Simulation summary

DFT (r2SCAN) run on CeThSn6 (space group P4/mmm) finished: cerium 5d density of states at the Fermi energy per eV per cerium atom = 0.41, cerium 4f density of states at the Fermi energy per eV per cerium atom = 1.54, thorium 6d density of states at the Fermi energy per eV per thorium atom = 0.41, thorium 5f density of states at the Fermi energy per eV per thorium atom = 0.53, tin 5s density of states at the Fermi energy per eV per tin atom = 0.065, tin 5p density of states at the Fermi energy per eV per tin atom = 0.38
DFT (r2SCAN) run on monoclinic SrPt8P2 (space group C2/m) finished: strontium 4d density of states at the Fermi energy per eV per strontium atom = 0.15, platinum 5d density of states at the Fermi energy per eV per platinum atom = 0.42, phosphorus 3p density of states at the Fermi energy per eV per phosphorus atom = 0.23
DFT (r2SCAN) run on orthorhombic CeFe2Al8 (space group Pbam) finished: cerium 5d density of states at the Fermi energy per eV per cerium atom = 0.16, cerium 4f density of states at the Fermi energy per eV per cerium atom = 1.67, iron 3d density of states at the Fermi energy per eV per iron atom = 0.35, aluminum 3p density of states at the Fermi energy per eV per aluminum atom = 0.074
DFT (r2SCAN) run on Y5Sn2Si2 (space group Cmce) finished: yttrium 4d density of states at the Fermi energy per eV per yttrium atom = 0.43, tin 5s density of states at the Fermi energy per eV per tin atom = 0.010, tin 5p density of states at the Fermi energy per eV per tin atom = 0.33, silicon 3p density of states at the Fermi energy per eV per silicon atom = 0.18
DFT (r2SCAN) run on cubic PdAgAl2 (space group Fm-3m) finished: palladium 4d density of states at the Fermi energy per eV per palladium atom = 0.11, silver 4d density of states at the Fermi energy per eV per silver atom = 0.041, aluminum 3p density of states at the Fermi energy per eV per aluminum atom = 0.23
r2SCAN+rVV10 run on monoclinic Na2UTi2Te6 (space group C2/m) finished: uranium 6d density of states at the Fermi energy per eV per uranium atom = 0.11, uranium 5f density of states at the Fermi energy per eV per uranium atom = 0.55, titanium 3d density of states at the Fermi energy per eV per titanium atom = 1.10, tellurium 5s density of states at the Fermi energy per eV per tellurium atom = 0.003, tellurium 5p density of states at the Fermi energy per eV per tellurium atom = 0.072
DFT (r2SCAN) run on tetragonal TiPd5Ge (space group P4/mmm) finished: titanium 3d density of states at the Fermi energy per eV per titanium atom = 0.94, palladium 4d density of states at the Fermi energy per eV per palladium atom = 0.12, germanium 4s density of states at the Fermi energy per eV per germanium atom = 0.089, germanium 4p density of states at the Fermi energy per eV per germanium atom = 0.26
r2SCAN+rVV10 run on hexagonal Fr3P (space group P6_3/mmc) finished: phosphorus 3p density of states at the Fermi energy per eV per phosphorus atom = 0.49
DFT (r2SCAN) run on monoclinic MnPaO5 (space group C2/c) finished: manganese 3d density of states at the Fermi energy per eV per manganese atom = 0.66, protactinium 6d density of states at the Fermi energy per eV per protactinium atom = 0.018, protactinium 5f density of states at the Fermi energy per eV per protactinium atom = 0.11, oxygen 2p density of states at the Fermi energy per eV per oxygen atom = 0.56
DFT (r2SCAN) run on Pd9Sn2Sb (space group P4/mmm) finished: palladium 4d density of states at the Fermi energy per eV per palladium atom = 0.20, tin 5s density of states at the Fermi energy per eV per tin atom = 0.022, tin 5p density of states at the Fermi energy per eV per tin atom = 0.23, antimony 5s density of states at the Fermi energy per eV per antimony atom = 0.036, antimony 5p density of states at the Fermi energy per eV per antimony atom = 0.60
DFT (r2SCAN) run on orthorhombic Sr2Zn3Ge (space group Pmm2) finished: strontium 4d density of states at the Fermi energy per eV per strontium atom = 0.62, zinc 3d density of states at the Fermi energy per eV per zinc atom = 0.007, germanium 4s density of states at the Fermi energy per eV per germanium atom = 0.023, germanium 4p density of states at the Fermi energy per eV per germanium atom = 0.37
r2SCAN+rVV10 run on monoclinic YSbAs2 (space group Pm) finished: yttrium 4d density of states at the Fermi energy per eV per yttrium atom = 0.084, antimony 5s density of states at the Fermi energy per eV per antimony atom = 0.011, antimony 5p density of states at the Fermi energy per eV per antimony atom = 0.016, arsenic 4s density of states at the Fermi energy per eV per arsenic atom = 0.001, arsenic 4p density of states at the Fermi energy per eV per arsenic atom = 0.021